Simulation summary

Calculations on the hafnium chromium arsenide HfCrAs in No. 62 with PBEsol yield an energy of formation of -0.6 eV/atom.
With optB88-vdW, we obtain for Tl₂TeI₆ in No. 14 an energy of formation of -0.4 eV/atom.
With PET-OMAD-S (machine-learned potential), we obtain for CuGeSiP₃ in No. 8 an energy of formation of -0.2 eV/atom.
Calculations on Ti3Zn2In in Cmmm with SOGGA yield an energy of formation of -0.2 eV/atom.
With r2SCAN, we obtain for α-aluminum trihydride an energy of formation of -0.1 eV/atom. Measurements on it find a formation enthalpy of -2.7 kcal/mol, or -0.0293 eV/atom (298 K).
Calculations on the lanthanum gold silicide La₃Au₂Si₄ in No. 12 with r2SCAN yield an energy of formation of -0.9 eV/atom.
With r2SCAN, we obtain for the strontium magnesium silver germanide SrMgAgGe₂ in No. 119 an energy of formation of -0.5 eV/atom.
With r²SCAN-L, we obtain for WTe2 in Pmn21 an energy of formation of -0.1 eV/atom. In the lab, WTe2 (Pmn21) shows a formation enthalpy of -38 kJ/mol (single crystal, 298.15 K, fluorine combustion calorimetry).
Calculations on Ga2AlNSb2 in P3m1 with HSE06 (remark: doubtful: it includes the strain energy of another functional's geometry) yield an energy of formation of 0.1 eV/atom.
With r2SCAN, we obtain for CuZnAl₄ intermetallic in No. 141 an energy of formation of -0.1 eV/atom.
With HSE06, we obtain for PdPb₂ intermetallic in No. 140 an energy of formation of -0.3 eV/atom.